- Sr3BiO [Pm-3m]: r2SCAN cell volume V 138.8 Å³, number of atoms in the cell 5
- hafnium manganese antimonide Hf4MnSb2 [I4/mcm]: r2SCAN cell volume V 620.2 Å³, number of atoms in the cell 28
- spinel CdIn2O4 [Fd-3m]: PBE conventional cell volume 812.6 Å³, number of atoms in the cell 56, volume per atom 14.51 Å³
- TaNbAl [I4mm]: rVV10 conventional cell volume 106.6 Å³, number of atoms in the cell 6, volume per atom 17.77 Å³
- hafnium titanium silicide Hf2TiSi2 [P4/mbm]: SevenNet-0 (machine-learned potential) conventional cell volume 173.3 Å³, number of atoms in the cell 10
- IrCu6Al intermetallic [R-3m]: LDA unit cell volume (hexagonal axes, 24 atoms) 282.3 Å³
- PdNi intermetallic [R-3m]: PBEsol volume of the conventional unit cell (hexagonal axes) 76.21 Å³, number of formula units Z 3
- rubidium copper rhodium chloride RbCu2RhCl8 [P-3]: r2SCAN+rVV10 unit cell volume 275.3 Å³, number of formula units Z 1
- ZrNBr [Pmmn]: r2SCAN+rVV10 cell volume (Z = 2) 128.9 Å³, volume per atom 21.49 Å³
- titanium niobium boride Ti2NbB6 [R-3m]: PBEsol unit cell volume (hexagonal axes, 27 atoms) 233.0 Å³, volume per atom 8.630 Å³
- titanium chromium ruthenium germanide TiCrRuGe [F-43m]: PBE unit cell volume 222.6 Å³, number of atoms in the cell 16, volume per atom 13.91 Å³
- silver gallium telluride AgGaTe2 [P-4m2]: vdW-DF-cx unit-cell volume (Z = 1) 122.7 Å³
- Hf5ZrC3N3 [Cm]: PBEsol cell volume (Z = 2) 286.5 Å³
- MgAg2Zn intermetallic [P4/mmm]: HISS volume of the conventional unit cell 68.49 Å³, number of formula units Z 1
- MnPdAu2 intermetallic [P4/mmm]: r2SCAN unit cell volume 65.44 Å³, number of formula units Z 1, volume per atom 16.36 Å³
- La2GaAl3 [R-3m]: r2SCAN volume of the unit cell (hexagonal axes) 398.7 Å³, number of formula units Z 3
- SrZrAu2 intermetallic [P4/mmm]: r2SCAN unit cell volume (Z = 1) 94.07 Å³
- TiAg2In [P2/m]: BEEF-vdW volume of the unit cell 77.28 Å³, number of atoms in the cell 4
- In2Cu2O2SSe [P4mm]: r2SCAN+D3(BJ) conventional cell volume 121.4 Å³, number of formula units Z 1
- Cu3Y6Si7Br2 [P3m1]: PBE cell volume 390.1 Å³, number of atoms in the cell 18, volume per atom 21.67 Å³
- Zr2S2SeTe [P3m1]: LDA cell volume V 140.0 Å³, number of atoms in the cell 6, volume per atom 23.33 Å³
- Ba4Au3 [C2/m]: PBEsol unit cell volume 556.7 Å³, number of formula units Z 2
- Pd2Sr2GeP [P-6m2]: r2SCAN+rVV10 volume of the conventional unit cell 137.6 Å³, number of atoms in the cell 6
- GeSn3S3Se5 [P3m1]: LDA unit cell volume 269.1 Å³, number of atoms in the cell 12